- cubic sodium (space group Im-3m), (110) biaxial strain, ε = +1%: PBEsol mass density 1.043 g/cm^3, out-of-plane strain ε⊥ for the (110) orientation -1.223 % [experiment: unstrained Na (Im-3m): density = 966 kg/m³, or 0.966 g/cm³]
- trigonal NbVCl6 (space group P-31m): r2SCAN+rVV10 mass density 3.06 g/cm^3, E_hull (compound itself excluded from the hull) 25 meV/atom, E_coh 4.10 eV atom⁻¹
- NiCrO4 (space group Cmcm): r2SCAN mass density 4.27 g/cm^3, E_coh 4.90 eV atom⁻¹
- Ti3WC4 (space group R-3m): r2SCAN mass density 7.67 g/cm^3, E_coh 7.31 eV atom⁻¹, DOS at the Fermi level 0.23 per eV per atom
- orthorhombic Ba2CaIr4 (space group Immm): r2SCAN mass density 9.41 g/cm^3, E_coh 5.17 eV atom⁻¹, DOS at the Fermi level 0.66 per eV per atom
- NdY2O3Br3 (space group P-3m1): r2SCAN+rVV10 mass density 5.22 g/cm^3
- cubic magnesium plumbide (space group Fm-3m): r2SCAN mass density 5.34 g/cm^3, E_hull (compound itself excluded from the hull) -50 meV/atom, E_coh 2.25 eV atom⁻¹ [experiment: density = 5.1 g/cm³ (antifluorite)]
- LiSc2Rh (space group Fm-3m): r2SCAN mass density 4.74 g/cm^3, E_coh 4.32 eV atom⁻¹, DOS at the Fermi level 0.587 per eV per atom
- orthorhombic distrontium cerate (space group Pbam): r2SCAN+U mass density 5.50 g/cm^3, E_hull (compound itself excluded from the hull) -36 meV/atom
- KBaFe2O6 (space group P4/mmm): r2SCAN mass density 5.51 g/cm^3, E_coh 4.67 eV atom⁻¹, DOS at the Fermi level 0.299 per eV per atom
- monoclinic K7CuF9 (space group C2/m): r2SCAN mass density 2.76 g/cm^3, E_coh 3.79 eV atom⁻¹
- rhombohedral AgCr2S4 (space group R3m): r2SCAN mass density 4.45 g/cm^3, E_hull (compound itself excluded from the hull) 72 meV/atom, E_coh 3.82 eV atom⁻¹, DOS at the Fermi level 0.44 per eV per atom
- MgAl2S4 (space group Fd-3m): r2SCAN mass density 2.60 g/cm^3, E_hull (compound itself excluded from the hull) 19 meV/atom, E_coh 4.34 eV atom⁻¹
- tetragonal Mn2Ni2Al (space group I4/mmm): r2SCAN mass density 6.82 g/cm^3, E_coh 4.26 eV atom⁻¹, DOS at the Fermi level 0.453 per eV per atom
- Rh13Cu2 (space group I4/mmm): r2SCAN mass density 12.03 g/cm^3, E_hull (compound itself excluded from the hull) 27 meV/atom, E_coh 5.19 eV atom⁻¹, DOS at the Fermi level 1.17 per eV per atom
- TbAuAs2 (space group Cmce): r2SCAN mass density 10.23 g/cm^3, E_hull (compound itself excluded from the hull) 86 meV/atom, DOS at the Fermi level 0.15 per eV per atom
- monoclinic aluminum orthovanadate (space group P21/c): r2SCAN mass density 2.35 g/cm^3, E_coh 6.09 eV atom⁻¹
- tetragonal LiDFP (space group P-421m): rev-vdW-DF2 mass density 2.24 g/cm^3, E_hull (compound itself excluded from the hull) 20 meV/atom
- HfZrS (space group P-3m1): r2SCAN mass density 8.52 g/cm^3, E_hull (compound itself excluded from the hull) 139 meV/atom, E_coh 6.10 eV atom⁻¹, DOS at the Fermi level 0.82 per eV per atom
- rutile ferrous fluoride: r2SCAN+U mass density 4.24 g/cm^3 [experiment: density = 4.28 g/cm³ (rutile)]
- Pa2O5 (space group Cmmm): r2SCAN mass density 6.91 g/cm^3, E_hull (compound itself excluded from the hull) 45 meV/atom, E_coh 7.57 eV atom⁻¹ [experiment: Pa2O5 (cubic fluorite-related, Fm-3m): density = 11.14 g/cm³]
- AlB2-type niobium diboride (space group P6/mmm): PBEsol mass density 6.967 g/cm^3, average nearest-neighbor distance ⟨dNN⟩ 2.001 Å, length of lattice vector a 3.094 Å, cell length c 3.292 Å, average distance from the Nb site to its 12 nearest neighbors 2.429 Å [experiment: density = 6.97 g/cm³ (hexagonal), a = 3.089, c = 3.303 Å (AlB2 type (C32), ideal composition, X-ray diffraction)]
- bismuth platinate pyrochlore: r2SCAN+rVV10 mass density 10.89 g/cm^3, E_hull (compound itself excluded from the hull) 19 meV/atom, E_coh 4.42 eV atom⁻¹
- rhombohedral Tl2GeTeO6 (space group R3): r2SCAN+rVV10 mass density 7.15 g/cm^3, E_hull (compound itself excluded from the hull) -39 meV/atom, E_coh 4.15 eV atom⁻¹
- hexagonal Lu3Rh2In3Sn (space group P-6): PBE mass density 9.98 g/cm^3, E_hull (compound itself excluded from the hull) -7 meV/atom, E_coh 4.45 eV atom⁻¹, DOS at the Fermi level 0.55 per eV per atom
- monoclinic Ba2GdBiO6 (space group P21/c): PBE mass density 7.39 g/cm^3, E_hull (compound itself excluded from the hull) -76 meV/atom, E_coh 5.26 eV atom⁻¹
- Tl3NbS4 (space group I-43m): r2SCAN+rVV10 mass density 6.22 g/cm^3, E_hull (compound itself excluded from the hull) -38 meV/atom, E_coh 4.04 eV atom⁻¹
- orthorhombic Sr(OCN)2 (space group Fdd2): PBE mass density 2.65 g/cm^3, E_hull (compound itself excluded from the hull) 108 meV/atom, E_coh 6.02 eV atom⁻¹
- monoclinic Hg2Al4Po3Te5 (space group Pm): r2SCAN+rVV10 mass density 6.34 g/cm^3, E_hull (compound itself excluded from the hull) 37 meV/atom, E_coh 2.93 eV atom⁻¹
- hexagonal KLiO (space group P63/mmc): PBE mass density 2.41 g/cm^3, E_hull (compound itself excluded from the hull) 87 meV/atom, E_coh 3.21 eV atom⁻¹
- rhombohedral KNaMg2F6 (space group R3): r2SCAN mass density 3.08 g/cm^3, E_hull (compound itself excluded from the hull) 24 meV/atom, E_coh 4.58 eV atom⁻¹
- cubic perovskite thallium manganese fluoride: r2SCAN mass density 6.94 g/cm^3, E_hull (compound itself excluded from the hull) -25 meV/atom, E_coh 4.13 eV atom⁻¹ [experiment: density = 6.79 g/cm³ (cubic perovskite)]